Within HSE06+D3, TmIn3 (space group Pm-3m) is found to have a volume of the conventional unit cell (4 atoms) of 90.80 Å³ and a volume per atom of 22.70 Å³.

Within HSE06+D3, CdP4 (space group P21/c) is found to have a volume of the conventional unit cell of 196.6 Å³ and a number of formula units Z of 2.

Within PET-OMAD-S+D3(BJ) (machine-learned potential), BaGaAlSe4 (space group P4/nbm) is found to have a volume of the conventional unit cell of 371.7 Å³ and a number of formula units Z of 2.

Within r²SCAN, IrCuCs2Cl6 (space group No. 225) is found to have a volume of the conventional unit cell (Z = 4) of 982.2 Å³ and a volume per atom of 24.55 Å³.

H3OPbI3 (space group No. 161) was studied in r²SCAN, where its volume of the conventional unit cell (hexagonal axes, 48 atoms) equals 1368 Å³ and its volume per atom equals 28.49 Å³.

SiGe5N8 (space group Cc) was studied in r²SCAN, where its volume of the conventional unit cell equals 673.2 Å³, its number of formula units Z equals 4 and its volume per atom equals 12.02 Å³.

Within r²SCAN+rVV10, Ta5WCo4 (space group P4/mmm) is found to have a volume of the conventional unit cell (Z = 1) of 144.4 Å³.

Within PBEsol, AlInAg2SSe3 (space group No. 1) is found to have a volume of the conventional unit cell (8 atoms) of 197.4 Å³ and a volume per atom of 24.67 Å³.

InCdSbSe (space group No. 160) was studied in LDA, where its volume of the conventional unit cell (hexagonal axes, Z = 3) equals 369.0 Å³ and its volume per atom equals 30.75 Å³.

Within PBE, CPb3 (space group No. 115) is found to have a volume of the conventional unit cell (4 atoms) of 115.8 Å³ and a volume per atom of 28.95 Å³.

Within vdW-DF, rock-salt ZrN (space group Fm-3m) is found to have a volume of the conventional unit cell (8 atoms) of 100.0 Å³ and a volume per atom of 12.51 Å³.

Co3Rh (space group No. 187) was studied in PBEsol, where its volume of the conventional unit cell equals 45.74 Å³ and its number of formula units Z equals 1.

In4Ga2As3Sb3 (space group C2) was studied in PBEsol, where its volume of the conventional unit cell equals 701.5 Å³ and its number of atoms in the cell equals 24.

Within r²SCAN+D4, half-Heusler SnIrMn is found to have a volume of the conventional unit cell (12 atoms) of 229.1 Å³.

NiGa2Al6 (space group P-62m) was studied in PET-OMat-S (machine-learned potential), where its volume of the conventional unit cell (9 atoms) equals 145.4 Å³.

IrPtBa2Sb2 (space group No. 187) was studied in r²SCAN, where its volume of the conventional unit cell equals 177.4 Å³ and its number of atoms in the cell equals 6.

Within PBEsol, BaTiSe3 (space group P4mm) is found to have a volume of the conventional unit cell of 124.8 Å³ and a number of formula units Z of 1.

Within PBEsol+D3, Ga3P2As (space group No. 156) is found to have a volume of the conventional unit cell (Z = 1) of 126.3 Å³.

Within r²SCAN, La2CoCrO6 (space group Fm-3m) is found to have a volume of the conventional unit cell of 448.8 Å³, a number of formula units Z of 4 and a volume per atom of 11.22 Å³.

Sc2SeS (space group P63/mmc) was studied in MACE-MPA-0 (machine-learned potential), where its volume of the conventional unit cell equals 153.9 Å³ and its number of formula units Z equals 2.

Ba2PdAuP2 (space group Amm2) was studied in PET-OMat-S (machine-learned potential), where its volume of the conventional unit cell (Z = 2) equals 308.1 Å³.

Within r²SCAN+rVV10, RuNiGeSi (space group Pm) is found to have a volume of the conventional unit cell (8 atoms) of 105.9 Å³ and a volume per atom of 13.24 Å³.

TcCs2F6 (space group No. 164) was studied in r²SCAN, where its volume of the conventional unit cell (9 atoms) equals 167.0 Å³.

Within AM05, CaCu5-type LaNi5 (space group P6/mmm) is found to have a volume of the conventional unit cell of 81.78 Å³ and a number of atoms in the cell of 6.